Simulation summary

* ZrNb2B2 in Pmmn, spin-paired calculation: r2SCAN crystal density 7.20 g/cc, cohesive energy per atom 6.83 eV/atom, electronic density of states at the Fermi level N(EF) 0.49 per eV per atom
* Ti4Nb5O9 in Pmmm: r2SCAN E_f -2.5 eV/atom